compound  symmetry  theory  result  experiment
Nb<sub>4</sub>WMn<sub>5</sub>  P4/mmm  r²SCAN  energy of cohesion 4.91 eV atom⁻¹; total DOS at the Fermi energy 0.37 per eV per atom; γ<sub>band</sub> 8.8 mJ/(mol K²); ρ<sub>calc</sub> 9.85 g/cc; formation energy per atom including spin-orbit coupling 0.075 eV atom⁻¹  -
Ba<sub>3</sub>Rh<sub>2</sub>Au<sub>2</sub>  C2/m  r²SCAN  energy of cohesion 3.93 eV atom⁻¹; total DOS at the Fermi energy 0.39 per eV per atom; γ<sub>band</sub> 6.44 mJ/(mol K²); ρ<sub>calc</sub> 8.00 g/cc; formation energy per atom including spin-orbit coupling -0.513 eV atom⁻¹  -
CeCmPo6  Amm2  r2SCAN+rVV10  energy of cohesion 3.80 eV atom⁻¹; total DOS at the Fermi energy 0.33 per eV per atom; γ<sub>band</sub> 0.94 ×10⁻⁴ k_B/K per atom; ρ<sub>calc</sub> 9.94 g/cc; total magnetic moment 0.00 μB per formula unit; formation energy per atom including spin-orbit coupling -0.811 eV atom⁻¹  -
CoPd<sub>5</sub>Cu<sub>2</sub>  I4/mmm  r²SCAN  energy of cohesion 4.16 eV atom⁻¹; total DOS at the Fermi energy 0.57 per eV per atom; γ<sub>band</sub> 10.72 mJ/(mol K²); ρ<sub>calc</sub> 10.79 g/cc  -
Ce<sub>11</sub>Ni<sub>4</sub>In<sub>9</sub>  Cmmm  r²SCAN  energy of cohesion 4.01 eV atom⁻¹; total DOS at the Fermi energy 1.09 per eV per atom; γ<sub>band</sub> 61.7 mJ/(mol K²); ρ<sub>calc</sub> 7.54 g/cc  -
Cr<sub>3</sub>FeRh<sub>4</sub>  I4/mmm  r²SCAN  energy of cohesion 4.78 eV atom⁻¹; total DOS at the Fermi energy 0.94 per eV per atom; γ<sub>band</sub> 17.84 mJ/(mol K²); ρ<sub>calc</sub> 9.65 g/cc  -
NiPo  P63/mmc  r²SCAN  energy of cohesion 3.37 eV atom⁻¹; total DOS at the Fermi energy 0.60 per eV per atom; γ<sub>band</sub> 2.84 mJ/(mol K²); ρ<sub>calc</sub> 11.01 g/cc; formation energy per atom including spin-orbit coupling 0.138 eV atom⁻¹  -
Hf<sub>2</sub>PdGa<sub>2</sub>  P4/mbm  r²SCAN  energy of cohesion 5.19 eV atom⁻¹; total DOS at the Fermi energy 0.36 per eV per atom; γ<sub>band</sub> 4.20 mJ/(mol K²); ρ<sub>calc</sub> 11.46 g/cc; formation energy per atom including spin-orbit coupling -0.691 eV atom⁻¹  -
PtIn<sub>4</sub>Ga  I4<sub>1</sub>/amd  r²SCAN  energy of cohesion 3.34 eV atom⁻¹; total DOS at the Fermi energy 0.34 per eV per atom; γ<sub>band</sub> 4.80 mJ/(mol K²); ρ<sub>calc</sub> 8.70 g/cc; formation energy per atom including spin-orbit coupling -0.312 eV atom⁻¹  -
Mn<sub>5</sub>ZnGa<sub>4</sub>  P4/mmm  r²SCAN  energy of cohesion 3.10 eV atom⁻¹; total DOS at the Fermi energy 0.47 per eV per atom; γ<sub>band</sub> 11.1 mJ/(mol K²); ρ<sub>calc</sub> 7.30 g/cc  -
La<sub>3</sub>Sn  Pm-3m  r²SCAN  energy of cohesion 4.32 eV atom⁻¹; total DOS at the Fermi energy 1.25 per eV per atom; γ<sub>band</sub> 11.76 mJ/(mol K²); ρ<sub>calc</sub> 6.92 g/cc; formation energy per atom including spin-orbit coupling -0.555 eV atom⁻¹  -
CaZnIn<sub>5</sub>  P4/mmm  r²SCAN  energy of cohesion 2.45 eV atom⁻¹; total DOS at the Fermi energy 0.35 per eV per atom; γ<sub>band</sub> 5.81 mJ/(mol K²); ρ<sub>calc</sub> 6.46 g/cc  -
YTiTaIr<sub>2</sub>  I-4m2  r²SCAN  energy of cohesion 7.03 eV atom⁻¹; total DOS at the Fermi energy 0.66 per eV per atom; γ<sub>band</sub> 7.85 mJ/(mol K²); ρ<sub>calc</sub> 11.77 g/cc; formation energy per atom including spin-orbit coupling -0.834 eV atom⁻¹  -
ordered Ba<sub>0.875</sub>Sr<sub>0.0625</sub>Ca<sub>0.0625</sub>  P4/mmm  r²SCAN  energy of cohesion 2.04 eV atom⁻¹; total DOS at the Fermi energy 0.88 per eV per atom; γ<sub>band</sub> 2.07 mJ/(mol K²); ρ<sub>calc</sub> 3.26 g/cc  -
Hf<sub>3</sub>Au<sub>2</sub>Ga<sub>4</sub>  C2/m  r²SCAN  energy of cohesion 4.64 eV atom⁻¹; total DOS at the Fermi energy 0.40 per eV per atom; γ<sub>band</sub> 8.46 mJ/(mol K²); ρ<sub>calc</sub> 12.7 g/cc; formation energy per atom including spin-orbit coupling -0.514 eV atom⁻¹  -
BaSc2Bi2S  P4/mmm  r2SCAN+rVV10  energy of cohesion 4.52 eV atom⁻¹; total DOS at the Fermi energy 0.39 per eV per atom; γ<sub>band</sub> 5.46 mJ/(mol K²); ρ<sub>calc</sub> 6.50 g/cc; formation energy per atom including spin-orbit coupling -1.363 eV atom⁻¹  -
V<sub>4</sub>Al<sub>5</sub>  I4/mmm  r²SCAN  energy of cohesion 4.31 eV atom⁻¹; total DOS at the Fermi energy 0.42 per eV per atom; γ<sub>band</sub> 9.00 mJ/(mol K²); ρ<sub>calc</sub> 4.24 g/cc  -
PdIn4  I4/mmm  r²SCAN  energy of cohesion 3.00 eV atom⁻¹; total DOS at the Fermi energy 0.43 per eV per atom; γ<sub>band</sub> 5.10 mJ/(mol K²); ρ<sub>calc</sub> 7.65 g/cc  -
YIn<sub>7</sub>  Fm-3m  r²SCAN  energy of cohesion 2.84 eV atom⁻¹; total DOS at the Fermi energy 0.45 per eV per atom; γ<sub>band</sub> 8.48 mJ/(mol K²); ρ<sub>calc</sub> 7.21 g/cc  -
In<sub>6</sub>SnBi  P4/mmm  r²SCAN  energy of cohesion 2.44 eV atom⁻¹; total DOS at the Fermi energy 0.47 per eV per atom; γ<sub>band</sub> 8.80 mJ/(mol K²); ρ<sub>calc</sub> 7.67 g/cc; formation energy per atom including spin-orbit coupling 0.056 eV atom⁻¹  -
Mg<sub>2</sub>AuIn<sub>8</sub>  P4/mmm  r²SCAN  energy of cohesion 2.46 eV atom⁻¹; total DOS at the Fermi energy 0.41 per eV per atom; γ<sub>band</sub> 10.6 mJ/(mol K²); ρ<sub>calc</sub> 7.25 g/cc; formation energy per atom including spin-orbit coupling -0.097 eV atom⁻¹  -
La3Y  P-6m2  r²SCAN  energy of cohesion 3.98 eV atom⁻¹; total DOS at the Fermi energy 1.26 per eV per atom; γ<sub>band</sub> 11.84 mJ/(mol K²); ρ<sub>calc</sub> 5.71 g/cc  -
UAmS<sub>3</sub>  Pnma  r²SCAN  energy of cohesion 5.38 eV atom⁻¹; total DOS at the Fermi energy 0.54 per eV per atom; γ<sub>band</sub> 6.30 mJ/(mol K²); ρ<sub>calc</sub> 8.32 g/cc; formation energy per atom including spin-orbit coupling -2.056 eV atom⁻¹  -
bismuth antimonide (BiSb)  R3m  r2SCAN+rVV10  energy of cohesion 2.69 eV atom⁻¹; total DOS at the Fermi energy 0.02 per eV per atom; γ<sub>band</sub> 0.10 mJ/(mol K²); ρ<sub>calc</sub> 8.28 g/cc  BiSb (R-3m): density = 8.392 g/cm³ (284.15 K, specific gravity of Bi-Sb alloy)
TaMn2Fe5  I4/mmm  r²SCAN  energy of cohesion 4.65 eV atom⁻¹; total DOS at the Fermi energy 0.63 per eV per atom; γ<sub>band</sub> 11.84 mJ/(mol K²); ρ<sub>calc</sub> 9.13 g/cc; formation energy per atom including spin-orbit coupling 0.064 eV atom⁻¹  -
Ti<sub>2</sub>Mo<sub>3</sub>Si<sub>4</sub>  P2<sub>1</sub>/c  r²SCAN  energy of cohesion 5.57 eV atom⁻¹; total DOS at the Fermi energy 0.66 per eV per atom; γ<sub>band</sub> 13.95 mJ/(mol K²); ρ<sub>calc</sub> 6.24 g/cc  -
V<sub>7</sub>Si  I4/mmm  r²SCAN  energy of cohesion 4.87 eV atom⁻¹; total DOS at the Fermi energy 1.35 per eV per atom; γ<sub>band</sub> 25.36 mJ/(mol K²); ρ<sub>calc</sub> 6.09 g/cc  -
ScHfZr<sub>6</sub>  Amm2  r²SCAN  energy of cohesion 5.57 eV atom⁻¹; total DOS at the Fermi energy 0.65 per eV per atom; γ<sub>band</sub> 12.24 mJ/(mol K²); ρ<sub>calc</sub> 6.84 g/cc; formation energy per atom including spin-orbit coupling -0.002 eV atom⁻¹  -
MgIn<sub>3</sub>Ga<sub>2</sub>  C2/m  r²SCAN  energy of cohesion 2.44 eV atom⁻¹; total DOS at the Fermi energy 0.37 per eV per atom; γ<sub>band</sub> 5.16 mJ/(mol K²); ρ<sub>calc</sub> 6.14 g/cc  -
Nb3VMn8  P1  r²SCAN  energy of cohesion 4.15 eV atom⁻¹; total DOS at the Fermi energy 0.81 per eV per atom; γ<sub>band</sub> 22.8 mJ/(mol K²); ρ<sub>calc</sub> 7.35 g/cc  -
VAgAl<sub>2</sub>  P4/mmm  r²SCAN  energy of cohesion 3.84 eV atom⁻¹; total DOS at the Fermi energy 0.29 per eV per atom; γ<sub>band</sub> 2.76 mJ/(mol K²); ρ<sub>calc</sub> 5.81 g/cc  -
MgPtIn4  Cmcm  r²SCAN  energy of cohesion 3.17 eV atom⁻¹; total DOS at the Fermi energy 0.27 per eV per atom; γ<sub>band</sub> 3.78 mJ/(mol K²); ρ<sub>calc</sub> 8.26 g/cc; formation energy per atom including spin-orbit coupling -0.334 eV atom⁻¹  -